With r2SCAN shifted to the HSE06 gap, we obtain for Ca3(SO4)3·2H2O in C2 a refractive index at long wavelengths of 1.61, an electronic permittivity of 2.59, a refractive index at 589 nm of 1.62, a birefringence at long wavelengths of 0.024, a birefringence at 589 nm of 0.025 and a Abbe number of 81. Calculations on a-TiHfOx (Ti:Hf = 62:38) with DFT (r2SCAN) (remark: a learned potential made the glass) yield a static dielectric constant of 23.337. Calculations on La2S3 in Pnma (at 600 K) with r2SCAN+rVV10 yield a frequency below which heat is carried in 100 nm grains (50%) of 58 cm-1 and a frequency below which heat is carried in 100 nm grains (90%) of 134 cm-1. Calculations on K3BS3 in P21/c with DFT (r2SCAN) yield a bulk modulus of 16 GPa. Calculations on Rh2TaSi in Cmcm with DFT (r2SCAN) yield a mean interband ε2 from 800 to 2500 nm of 25. With DFT (r2SCAN), we obtain for La4Ag2Au3 in C2/m a colour CIELAB (L*) of 81, a colour CIELAB (a*) of 2, a colour CIELAB (b*) of 10 and a colour CIELAB (C*) of 10. Calculations on Yb2Tl in Pnma with DFT (r2SCAN) yield an electrons per atom (filled shells, Tl 6p) of 2.3 and a band centre from the Fermi level (filled shells, Tl 6p) of -1.47 eV. With PBEsol+DMFT, we obtain for Ba2Mn4PbGe3 in Amm2 a largest lasting moment of a d shell in the paramagnet of 2.629 μB and a largest instantaneous moment of a d shell of 3.059 μB. With DFT (r2SCAN), we obtain for Y8NiSe4S3 in R-3m a quadrupole coupling size (S) of 2.38 MHz and a highest NQR line (S) of 1.33 MHz. Calculations on the (101) face of Pr2O2Te (praseodymium oxytelluride) in I4/mmm (Pr-terminated, with O beneath) with DFT (r2SCAN) (remark: 4f levels left out) yield a tensile surface stress averaged over directions of 0.4 N/m. With HSE06 with spin–orbit coupling, we obtain for n-type carriers in BaSr5O6 in C2/m a Seebeck coefficient at 900 K (doping 1e+18 per cm³) of -658 μV/K, a Seebeck coefficient at 900 K (doping 1e+19 per cm³) of -460 μV/K, a Seebeck coefficient at 900 K (doping 1e+20 per cm³) of -265 μV/K and a Seebeck coefficient at 900 K (doping 1e+21 per cm³) of -95 μV/K. Calculations on Cu2NiGeO4 in P2/m (at 300 K) with r2SCAN+U yield a lattice thermal conductivity within one 100 nm grain (a) of 9.5 W/(m K), a lattice thermal conductivity within one 100 nm grain (b) of 10 W/(m K) and a lattice thermal conductivity within one 100 nm grain (c) of 16 W/(m K). With DFT (r2SCAN), we obtain for CaSc2HfO6 in R3 an elastic constant (C11) of 302 GPa, an elastic constant (C12) of 145 GPa, an elastic constant (C13) of 98.6 GPa, an elastic constant (C33) of 227 GPa, an elastic constant (C44) of 75.6 GPa and an elastic constant (C14) of 10.6 GPa. With r2SCAN+U, we obtain for Ni2MnSnO6 in R3 an energy above hull of 64 meV/atom, a density of 6.29 g/cm³ and a formation energy with spin-orbit coupling of -1.597 eV/atom. Calculations on Au2AgIn2Sn in R3m (-2.4% biaxial strain in the (0001) plane) with DFT-PBEsol yield a volume of 22 Å³ per atom. Calculations on SrNi2Sb2 in P4/nmm with DFT (r2SCAN) yield a wavelength (dip in reflectance) of 440 nm and a reflectance (dip in reflectance) of 31 %. With DFT (r2SCAN), we obtain for CaNiCuGa2 in I-4m2 a shear modulus of 20.6 GPa, a Young's modulus of 56.9 GPa, a Poisson ratio of 0.38, a density of 5.84 g/cm³, a hydrostatic bulk modulus of 80.3 GPa and a universal anisotropy index of 1.4. As measured, AgGaS2 (I-42d) has a band gap of 2.69 eV (chalcopyrite, 300 K, direct). With dielectric-dependent hybrid r2SCAN, we obtain for AgGaS2 (silver gallium sulfide) in I-42d a computed band gap with spin-orbit coupling of 2.68 eV. With r2SCAN+rVV10, we obtain for the (01-1) surface of As2Te3O11 in P-1 (ending in Te3O8 over 3 O) an outer atoms move out from slab middle (O) of 0.02 Å and an outer atoms move out from slab middle (Te) of -0.01 Å. Calculations on YMn2O5 in Pbam with r2SCAN+U yield a net magnetic moment of 0.0 μB per atom. With DFT (r2SCAN), we obtain for Y2ScRhPd2Sn3 in Amm2 a wavelength (dip in reflectance) of 440 nm and a reflectance (dip in reflectance) of 46 %. With DFT (r2SCAN), we obtain for MgPd12Bi3 in P4/mmm a plasma frequency of 2.35 eV, a rms Fermi velocity of 3.84 ×10⁵ m/s, a resistivity times mean free path of 37.0 ×10⁻¹⁶ Ω m², a lowest plasma frequency of 1.71 eV, a highest plasma frequency of 2.61 eV and a resistivity times mean free path along best axis of 30.7 ×10⁻¹⁶ Ω m². With MACE-MPA-0 (machine-learned potential), we obtain for Pt3Au2 in R-3m a lowest optical phonon at the zone centre (negative if imaginary) of 32.83 cm⁻¹. With perturbation theory (r2SCAN+U), we obtain for PbCu2O2 in C2/c (temperature: 900, bands: hse06, carriers: electrons, doping: 19) an electronic permittivity, as AMSET was given it of 7.0.